Calculated properties

## Ba2LaRuO6 [P-1], Si on the Ru site (Si_Ru), 1 out of 4
PBEsol+DMFT results
remark: not the ground state
largest paramagnetic-state d-shell local moment at long times: 2.216 μ_B
highest instantaneous on-site magnetic moment of the d electrons: 2.581 μ_B

## MnOsSi2 [P21]
PBEsol+DMFT results
largest paramagnetic-state d-shell local moment at long times: 0.690 μ_B
highest instantaneous on-site magnetic moment of the d electrons: 1.955 μ_B
ratio of the quasiparticle effective mass to the band mass: 1.611

## ZrTiSi [I4/mmm]
PBEsol+DMFT results
largest paramagnetic-state d-shell local moment at long times: 0.308 μ_B
highest instantaneous on-site magnetic moment of the d electrons: 1.660 μ_B
ratio of the quasiparticle effective mass to the band mass: 1.232

## Mn2CoS2O4 [Cm]
PBEsol+DMFT results
largest paramagnetic-state d-shell local moment at long times: 3.038 μ_B
highest instantaneous on-site magnetic moment of the d electrons: 3.251 μ_B

## Sr2CoB2O6 [C2/m], biaxial ε_∥ = -1.5%, (001) plane
PBEsol+DMFT results
largest paramagnetic-state d-shell local moment at long times: 2.863 μ_B
highest instantaneous on-site magnetic moment of the d electrons: 2.889 μ_B

## Hf2VPt [P4/mmm], (110) surface, 4.6 Å film
PBEsol+DMFT results
largest paramagnetic-state d-shell local moment at long times: 0.608 μ_B
highest instantaneous on-site magnetic moment of the d electrons: 2.023 μ_B
ratio of the quasiparticle effective mass to the band mass: 1.305

## Rh4Co (001) surface [C2/m], d_slab = 11.2 Å
PBEsol+DMFT results
largest paramagnetic-state d-shell local moment at long times: 0.937 μ_B
highest instantaneous on-site magnetic moment of the d electrons: 1.722 μ_B
ratio of the quasiparticle effective mass to the band mass: 1.662

## kotulskite (PdTe) [P63/mmc]
PBEsol+DMFT results
largest paramagnetic-state d-shell local moment at long times: 0.029 μ_B
highest instantaneous on-site magnetic moment of the d electrons: 0.746 μ_B
ratio of the quasiparticle effective mass to the band mass: 1.031

## CrCoPt6 [P4mm], -2% biaxial strain in the (001) plane
PBEsol+DMFT results
largest paramagnetic-state d-shell local moment at long times: 3.295 μ_B
highest instantaneous on-site magnetic moment of the d electrons: 3.598 μ_B

## Cr3Hf2Ta3C8 [P2/m], +1.5% axial strain in the [001] direction
PBEsol+DMFT results
largest paramagnetic-state d-shell local moment at long times: 1.341 μ_B
highest instantaneous on-site magnetic moment of the d electrons: 2.256 μ_B
ratio of the quasiparticle effective mass to the band mass: 2.456

## Rb2MnSe2 [Ibam]
PBEsol+DMFT results
remark: not the ground state
largest paramagnetic-state d-shell local moment at long times: 4.791 μ_B
highest instantaneous on-site magnetic moment of the d electrons: 4.813 μ_B

## VS2H [R3m]
PBEsol+DMFT results
largest paramagnetic-state d-shell local moment at long times: 0.043 μ_B
highest instantaneous on-site magnetic moment of the d electrons: 1.727 μ_B

## MgRh2Si [Fm-3m]
PBEsol+DMFT results
largest paramagnetic-state d-shell local moment at long times: 0.042 μ_B
highest instantaneous on-site magnetic moment of the d electrons: 1.091 μ_B
ratio of the quasiparticle effective mass to the band mass: 1.077

## ZrMoSe3Te [P3m1], biaxial ε_∥ = -1%, (0001) plane
PBEsol+DMFT results
largest paramagnetic-state d-shell local moment at long times: 0.000 μ_B
highest instantaneous on-site magnetic moment of the d electrons: 1.785 μ_B
ratio of the quasiparticle effective mass to the band mass: 1.001

## HfTiTe4 [I-4m2]
PBEsol+DMFT results
largest paramagnetic-state d-shell local moment at long times: 0.151 μ_B
highest instantaneous on-site magnetic moment of the d electrons: 1.565 μ_B
ratio of the quasiparticle effective mass to the band mass: 1.112

## Ru [Im-3m]
PBEsol+DMFT results
largest paramagnetic-state d-shell local moment at long times: 0.379 μ_B
highest instantaneous on-site magnetic moment of the d electrons: 1.648 μ_B
ratio of the quasiparticle effective mass to the band mass: 1.462

## ordered Ba0.5Ca0.5Mn2Sb2 [Pm]
PBEsol+DMFT results
largest paramagnetic-state d-shell local moment at long times: 3.134 μ_B
highest instantaneous on-site magnetic moment of the d electrons: 3.388 μ_B

## MoRh5 [Cmmm]
PBEsol+DMFT results
largest paramagnetic-state d-shell local moment at long times: 0.078 μ_B
highest instantaneous on-site magnetic moment of the d electrons: 1.777 μ_B
ratio of the quasiparticle effective mass to the band mass: 1.177

## Mn3FeAl4 [P4/mmm], neutral Al on the Mn site (Al_Mn) (next to 8 Al and 6 Mn), 32-atom supercell
PBEsol+DMFT results
largest paramagnetic-state d-shell local moment at long times: 2.186 μ_B
highest instantaneous on-site magnetic moment of the d electrons: 2.708 μ_B

## Ti2O [P42/mnm], fixed Zr2O cell
PBEsol+DMFT results
largest paramagnetic-state d-shell local moment at long times: 0.289 μ_B
highest instantaneous on-site magnetic moment of the d electrons: 1.641 μ_B
ratio of the quasiparticle effective mass to the band mass: 1.444

## LaVO3 [Imma], on the lattice of LaCrO3
PBEsol+DMFT results
largest paramagnetic-state d-shell local moment at long times: 1.877 μ_B
highest instantaneous on-site magnetic moment of the d electrons: 2.122 μ_B

## Cu2Cr3SbS8 [R-3m]
PBEsol+DMFT results
largest paramagnetic-state d-shell local moment at long times: 3.085 μ_B
highest instantaneous on-site magnetic moment of the d electrons: 3.319 μ_B

## TiTaCr4 [F-43m]
PBEsol+DMFT results
largest paramagnetic-state d-shell local moment at long times: 0.136 μ_B
highest instantaneous on-site magnetic moment of the d electrons: 1.976 μ_B
ratio of the quasiparticle effective mass to the band mass: 1.218

## TaNb2MoC4 [Cm]
PBEsol+DMFT results
largest paramagnetic-state d-shell local moment at long times: 0.085 μ_B
highest instantaneous on-site magnetic moment of the d electrons: 1.732 μ_B
ratio of the quasiparticle effective mass to the band mass: 1.062

## BaPd2Sb2 (100) surface [P4/nmm], d_slab = 4.7 Å
PBEsol+DMFT results
largest paramagnetic-state d-shell local moment at long times: 0.019 μ_B
highest instantaneous on-site magnetic moment of the d electrons: 0.653 μ_B
ratio of the quasiparticle effective mass to the band mass: 1.012

## AgCrP2S6 [P2/c]
PBEsol+DMFT results
remark: not the ground state
largest paramagnetic-state d-shell local moment at long times: 3.143 μ_B
highest instantaneous on-site magnetic moment of the d electrons: 3.350 μ_B

## gamma TiAl, strained +4.5% in shear between [110] and [001]
PBEsol+DMFT results
largest paramagnetic-state d-shell local moment at long times: 0.301 μ_B
highest instantaneous on-site magnetic moment of the d electrons: 1.662 μ_B
ratio of the quasiparticle effective mass to the band mass: 1.299

## Y2MnZrS6 [R3], neutral S vacancy (V_S) (site 2 of 2), 30-atom supercell
PBEsol+DMFT results
largest paramagnetic-state d-shell local moment at long times: 4.751 μ_B
highest instantaneous on-site magnetic moment of the d electrons: 4.778 μ_B

## MgPt2Ni [C2/m]
PBEsol+DMFT results
largest paramagnetic-state d-shell local moment at long times: 0.332 μ_B
highest instantaneous on-site magnetic moment of the d electrons: 1.053 μ_B
ratio of the quasiparticle effective mass to the band mass: 1.688

## Cd6Ni2Pt [P-3m1]
PBEsol+DMFT results
largest paramagnetic-state d-shell local moment at long times: 0.094 μ_B
highest instantaneous on-site magnetic moment of the d electrons: 0.885 μ_B
ratio of the quasiparticle effective mass to the band mass: 1.262

## Ta2Cr3Co [R-3m]
PBEsol+DMFT results
largest paramagnetic-state d-shell local moment at long times: 0.326 μ_B
highest instantaneous on-site magnetic moment of the d electrons: 1.959 μ_B
ratio of the quasiparticle effective mass to the band mass: 1.286

## NbVFe2 [P4/mmm]
PBEsol+DMFT results
largest paramagnetic-state d-shell local moment at long times: 0.850 μ_B
highest instantaneous on-site magnetic moment of the d electrons: 1.925 μ_B